First-principles data

wurtzite MgS; PET-OMat-S (machine-learned potential); conventional cell volume (4 atoms): 92.31 Å³
LiBiTa2N4 [I-4m2]; PBEsol; conventional cell volume: 184.9 Å³; number of atoms in the cell: 16